Bi3InMo2O12 (C2/c), at 600 K by r²SCAN → frequency at 50% cumulative lattice thermal conductivity 40 cm⁻¹, frequency at 90% cumulative lattice thermal conductivity 442 cm⁻¹
marinite Li2Co(SO4)2, temperature: 600 K by r2SCAN+U → frequency at 50% cumulative lattice thermal conductivity 66 cm⁻¹, frequency at 90% cumulative lattice thermal conductivity 183 cm⁻¹
InGaS2 (I4/mcm), at 300 K by r²SCAN → frequency at 50% cumulative lattice thermal conductivity 77 cm⁻¹, frequency at 90% cumulative lattice thermal conductivity 180 cm⁻¹
Rb3TlIn2O6 (#12), temperature: 600 K by r²SCAN → frequency at 50% cumulative lattice thermal conductivity 56 cm⁻¹, frequency at 90% cumulative lattice thermal conductivity 142 cm⁻¹
RhSb3S8 (#166), temperature: 300 K by r2SCAN+rVV10 → frequency at 50% cumulative lattice thermal conductivity 46 cm⁻¹, frequency at 90% cumulative lattice thermal conductivity 116 cm⁻¹
BaSr2Si3O9 (#2), temperature: 300 K by r²SCAN → frequency at 50% cumulative lattice thermal conductivity 48 cm⁻¹, frequency at 90% cumulative lattice thermal conductivity 197 cm⁻¹
ordered Sr0.5Ca0.5AgP (#164), temperature: 300 K by r²SCAN → frequency at 50% cumulative lattice thermal conductivity 60 cm⁻¹, frequency at 90% cumulative lattice thermal conductivity 134 cm⁻¹
calcium zirconate (CaZrO3) (#161), temperature: 300 K by r²SCAN → frequency at 50% cumulative lattice thermal conductivity 74 cm⁻¹, frequency at 90% cumulative lattice thermal conductivity 224 cm⁻¹
Na4B2O5 (C2/c), at 300 K by r²SCAN → frequency at 50% cumulative lattice thermal conductivity 66 cm⁻¹, frequency at 90% cumulative lattice thermal conductivity 196 cm⁻¹
ordered Cd0.5Zn0.5GeAs2 (#82), temperature: 300 K by r²SCAN → frequency at 50% cumulative lattice thermal conductivity 34 cm⁻¹, frequency at 90% cumulative lattice thermal conductivity 97 cm⁻¹
CdI2-type VI2 (P-3m1), at 600 K by r2SCAN+U+rVV10 → frequency at 50% cumulative lattice thermal conductivity 51 cm⁻¹, frequency at 90% cumulative lattice thermal conductivity 76 cm⁻¹
Ba2CuWO6 (#139), temperature: 300 K by r²SCAN → frequency at 50% cumulative lattice thermal conductivity 71 cm⁻¹, frequency at 90% cumulative lattice thermal conductivity 315 cm⁻¹
Al2Ge2O7 (C2/c), at 600 K by r²SCAN → frequency at 50% cumulative lattice thermal conductivity 62 cm⁻¹, frequency at 90% cumulative lattice thermal conductivity 257 cm⁻¹
SrWON2 (#29), temperature: 600 K by r²SCAN → frequency at 50% cumulative lattice thermal conductivity 79 cm⁻¹, frequency at 90% cumulative lattice thermal conductivity 427 cm⁻¹
RbV(SO4)2 (#148), temperature: 300 K by r2SCAN+U → frequency at 50% cumulative lattice thermal conductivity 63 cm⁻¹, frequency at 90% cumulative lattice thermal conductivity 330 cm⁻¹
BaPt(BO3)2 (#148), temperature: 600 K by r²SCAN → frequency at 50% cumulative lattice thermal conductivity 56 cm⁻¹, frequency at 90% cumulative lattice thermal conductivity 152 cm⁻¹
Cu6WSiS8 (#186), temperature: 300 K by r²SCAN → frequency at 50% cumulative lattice thermal conductivity 35 cm⁻¹, frequency at 90% cumulative lattice thermal conductivity 52 cm⁻¹
Cu2MgSiTeSe3 (#8), temperature: 600 K by r²SCAN → frequency at 50% cumulative lattice thermal conductivity 29 cm⁻¹, frequency at 90% cumulative lattice thermal conductivity 75 cm⁻¹
SrMgBiF (#129), temperature: 300 K by r2SCAN+rVV10 → frequency at 50% cumulative lattice thermal conductivity 46 cm⁻¹, frequency at 90% cumulative lattice thermal conductivity 201 cm⁻¹